Calculated properties

At the r2SCAN+U level, FeYBaO4 [Pnma] shows a phonon cutoff frequency of 710 cm⁻¹, a highest long-wavelength LO phonon frequency ωLO of 710 cm⁻¹, a DOS-weighted average phonon frequency ωav of 295 cm⁻¹, a Debye temperature from the mean phonon frequency of 566 K, a largest frequency gap in the phonon band structure of 47 cm⁻¹ and a zero-point energy (ZPE) of 54.9 meV per atom.
According to DFT-r2SCAN, BaGeF6 [Fm-3m] has a shear modulus μ of 15.7 GPa, an elastic modulus (E) of 42.4 GPa, a Poisson coefficient of 0.35, a density ρ of 3.18 g/cm³, a bulk modulus of 46.1 GPa and an elastic anisotropy (universal index) of 12. When BaGeF6 (R-3m) is measured, the density is 4.56 g/cm³.